First-principles data

* ordered W0.75Mo0.25Te1.5Se0.5 [#187]: r2SCAN + spin-orbit coupling conduction spin splitting 17 meV